DFT results

r2SCAN predicts that In4GeS4 [Pa-3] has a C11 of 50.8 GPa, a C12 of 23.8 GPa and a C44 of 24.8 GPa.

r2SCAN+rVV10 gives C22H15Cl2O6P [P1] a C45 of -1.2 GPa, a C46 of 0.4 GPa and a C56 of -2.5 GPa.

r2SCAN gives Ba5Zn2In intermetallic [I4/mcm] a C11 of 25.6 GPa, a C12 of 15.4 GPa, a C13 of 12.9 GPa, a C33 of 27.3 GPa, a C44 of 11.4 GPa and a C66 of 6.6 GPa.

r2SCAN predicts that ZrNb3Mn8 intermetallic [Cm] has a C11 of 218 GPa, a C12 of 24.5 GPa, a C13 of 58.1 GPa, a C22 of 233 GPa, a C23 of 27.8 GPa and a C33 of 213 GPa.

r2SCAN predicts that palladium vanadium oxide (PdV3O9) [C2/c] has a C11 of 65.1 GPa, a C12 of 30.0 GPa, a C13 of 14.7 GPa, a C22 of 81.1 GPa, a C23 of 27.0 GPa and a C33 of 46.8 GPa.

r2SCAN gives Cr2C [Pbcn] a C44 of 104 GPa, a C55 of 140 GPa and a C66 of 92.8 GPa.

r2SCAN+U predicts that HKMnO10P3 [P-1] has a C45 of -6.9 GPa, a C46 of -7.5 GPa and a C56 of -1.2 GPa.

r2SCAN gives TbTc2 [P63/mmc] (remark: elastically unstable) a C11 of 179 GPa, a C12 of 193 GPa, a C13 of 149 GPa, a C33 of 224 GPa and a C44 of 0.9 GPa.

r2SCAN gives ScMg8Au6 intermetallic [R-3] a C11 of 112 GPa, a C12 of 61.9 GPa, a C13 of 51.9 GPa, a C33 of 126 GPa, a C44 of 36.7 GPa and a C14 of 0.1 GPa.

r2SCAN+rVV10 predicts that barium gold phosphide (BaAuP) [Cmcm] has a C11 of 92.7 GPa, a C12 of 9.7 GPa, a C13 of 9.4 GPa, a C22 of 102 GPa, a C23 of 50.9 GPa and a C33 of 67.5 GPa.

r2SCAN+U gives CoO4Te [P2_1/c] a C46 of -46.0 GPa.

r2SCAN+U gives barium magnesium vanadium fluoride (BaMgVF6) [P-31c] a C11 of 98.8 GPa, a C12 of 58.4 GPa, a C13 of 51.1 GPa, a C33 of 81.3 GPa, a C44 of 32.8 GPa and a C15 of 12.1 GPa.

r2SCAN gives Ni12IrGe3 [P4/mmm] a C11 of 304 GPa, a C12 of 172 GPa, a C13 of 173 GPa, a C33 of 306 GPa, a C44 of 110 GPa and a C66 of 117 GPa.

r2SCAN+rVV10 gives cesium tetrachloroplatinate (Cs2PtCl4) [P4/mmm] a C11 of 21.1 GPa, a C12 of 4.5 GPa, a C13 of 11.6 GPa, a C33 of 25.0 GPa, a C44 of 10.4 GPa and a C66 of 6.4 GPa.

r2SCAN+rVV10 gives C10H14 [P2_1/c] a C44 of 5.4 GPa, a C55 of 4.4 GPa, a C66 of 4.5 GPa, a C15 of 0.8 GPa, a C25 of 1.0 GPa and a C35 of 1.3 GPa.

r2SCAN predicts that GdBi2O4I [P4/mmm] has a C11 of 163 GPa, a C12 of 80.2 GPa, a C13 of 33.0 GPa, a C33 of 82.2 GPa, a C44 of 26.5 GPa and a C66 of 77.4 GPa.

r2SCAN gives niobium nickel phosphide (Nb2NiP) [P2_1/m] a C11 of 386 GPa, a C12 of 155 GPa, a C13 of 148 GPa, a C22 of 382 GPa, a C23 of 163 GPa and a C33 of 337 GPa.

r2SCAN+U predicts that chromium niobium oxide (CrNb2O6) [C2/c] has a C11 of 192 GPa, a C12 of 54.2 GPa, a C13 of 108 GPa, a C22 of 146 GPa, a C23 of 83.7 GPa and a C33 of 257 GPa.

r2SCAN predicts that strontium indium rhodium oxide (Sr2InRhO6) [P2_1/c] has a C46 of 1.8 GPa.

r2SCAN+U gives barium chromium fluoride (BaCrF5) [P2_12_12_1] a C44 of 25.9 GPa, a C55 of 23.9 GPa and a C66 of 38.1 GPa.

r2SCAN+U+rVV10 gives C2H12Fe2N2O10P2 [P2_1/c] a C46 of 11.0 GPa.

r2SCAN gives Ba6IrIn2 [P21/c] a C46 of 0.4 GPa.

r2SCAN predicts that MnCo [Cmmm] has a C44 of 35.1 GPa, a C55 of 144 GPa and a C66 of 133 GPa.

r2SCAN gives CaGaIrO6 [P-31c] a C11 of 225 GPa, a C12 of 119 GPa, a C13 of 68.0 GPa, a C33 of 110 GPa, a C44 of 44.2 GPa and a C15 of 19.7 GPa.